First-principles data

According to r2SCAN+rVV10, a-Hf-Si-O-N (cation ratio Hf:Si = 77:23, N/(N+O) = 0.29) (remark: a learned potential made the glass; this method failed its lab check; its conductivities tend to be low) has a κAF(300 K) of 0.726 W/m-K and a thermal diffusivity at 300 K of 0.304 mm²/s.
According to r²SCAN, tetragonal calcium ruthenium rhodium silicide (Ca2RuRhSi2) (space group P-4m2, #115) (remark: metallic, and in good metals electrons carry most of the heat) has a K/G of 1.46, a P-wave velocity VP of 5.62 km s⁻¹, a speed of sound (transverse waves) of 3.36 km s⁻¹, an average acoustic velocity of 3.72 km s⁻¹, a ΘD of 410 K and a glass limit of κ_lat of 0.94 W/m-K.